We ran PET-OMat-S (machine-learned potential) on monoclinic Y3Ru2Zn4 (C2/m) and found that its cell volume per atom is 19.8 Å³ per atom.

When tetragonal AgInCl4 (I-4) (at 3 GPa) is calculated with PET-MAD-S 1.6+D3(BJ) (machine-learned potential), the lowest zone-center optical phonon frequency (negative if imaginary) is 37.26 1/cm.

When Na3PtPu3S8 (R-3m) is calculated with DFT-r2SCAN, the energy above hull (E_hull) is 64 meV atom⁻¹, the E_coh is 4.39 eV/atom, the volumetric mass density is 5.75 g/cm^3 and the spin-orbit-corrected formation energy per atom is -1.565 eV/atom.

We ran DFT-r2SCAN on a self-trapped hole in scheelite-type RbIO4 and found that its EST is 1.09 eV, its trap level above the valence band edge is 3.04 eV, its structural distortion energy ΔE_dist is 1.95 eV and its activation energy for hopping is 0.18 eV.

When the (001) face of monoclinic CsCN3O6 (P21/c) (outermost layer O (out of NO), subsurface N (out of NO), O, NO, O, CsC, O, N, 2 O, N, O, CsC, O, NO, O, NO, NO and O) is calculated with DFT-r2SCAN, the ESS − EV (filled surface states) is 0.22 eV and the isotropic part of the surface stress tensor (positive for tension) is 0.0 N/m.

When Ba2MnTeSe2 (Pnma) is calculated with r2SCAN+rVV10, the n-type DOS effective mass is 0.63 m_0, the effective DOS Nc (T = 300 K) is 1.2e+19 cm^-3, the ΔE to next CB (same spin) is 0.10 eV, the hole effective mass is 1.1 m_0, the valence-band density-of-states effective mass is 1.1 m_0 and the 300 K effective density of valence-band states NV is 2.9e+19 cm^-3.

We ran DFT-r2SCAN on NiPtAl2Si2 (P-4m2) and found that its ΔHf is -0.66 eV/atom.

We ran r2SCAN+U+rVV10 on In2TiCl5 (Cm) and found that its Vzz(In) is -3.94 ×10²¹ V/m², its In-site field-gradient asymmetry parameter is 0.84, its modulus of the indium nuclear quadrupole coupling e²Qq/h is 73.6 MHz, its highest In NQR frequency is 11.5 MHz, its Vzz(Ti) is 5.20 ×10²¹ V/m² and its Ti-site field-gradient asymmetry parameter is 0.78.

We ran r2SCAN+rVV10 on monoclinic RbSc2Br6 (C2/m) and found that its energy above hull (E_hull) is 22 meV atom⁻¹, its E_coh is 3.92 eV/atom and its volumetric mass density is 3.50 g/cm^3.

We ran r2SCAN+rVV10 on cubic Be2Si (Fm-3m) (spin-paired calculation) and found that its ΔHf is 0.25 eV/atom.

When tetragonal Mn6Sn2CN (P4/mmm) is calculated with DFT-r2SCAN, the Vzz(Sn) is 6.86 ×10²¹ V/m², the Sn-site field-gradient asymmetry parameter is 0.06, the Vzz(C) is -0.23 ×10²¹ V/m², the C-site field-gradient asymmetry parameter is 0.00, the Vzz(N) is -0.76 ×10²¹ V/m² and the N-site field-gradient asymmetry parameter is 0.00.

When hexagonal Sc6RhAl2 (P-62m) is calculated with DFT-r2SCAN, the net magnetization is 0.28 Bohr magnetons per atom.

When Gd3CuO6 (P-1) is calculated with r2SCAN+U, the frequency of the most intense infrared-active mode is 313 1/cm, the maximum IR mode intensity is 1507 km/mol per formula unit, the total integrated infrared absorption intensity per unit volume is 55.05 km/mol per Å³, the relative contribution of the strongest band to the total infrared intensity is 20 % and the maximum zone-center phonon frequency without the nonanalytic correction is 629 1/cm.

We ran DFT-HSE06 on rhombohedral Pb3SnS3Se (R3m) and found that its cell volume per atom is 26.7 Å³ per atom.

When monoclinic LaZrOSe2 (C2/m) is calculated with DFT-r2SCAN, the cell volume per atom is 21.4 Å³ per atom.

When monoclinic In2Si2O7 (C2/m) is calculated with DFT-r2SCAN, the highest lattice vibrational frequency is 1214 1/cm, the maximum longitudinal phonon frequency at the Gamma point is 1214 1/cm, the mean vibrational frequency is 458 1/cm, the Debye temperature from the mean phonon frequency is 878 K, the widest gap in the phonon density of states is 146 1/cm and the zero-point energy is 85.2 meV atom⁻¹.